First-principles data

Within B3LYP, Zn$_2$Hg$_4$Se$_5$Te (P3m1) (remark: doubtful: the k-mesh, or the interpolation on it, may be too coarse) is found to have a calculated lowest direct bandgap of 0.471 eV. KO3 (I4/mcm) was studied in r²SCAN, where its shear modulus G equals 10.9 GPa, its Young's modulus E equals 28.1 GPa, its Poisson's ratio equals 0.29, its crystallographic density D$_x$ equals 2.21 g/cm3, its bulk modulus under hydrostatic loading equals 22.2 GPa and its A^U equals 0.25.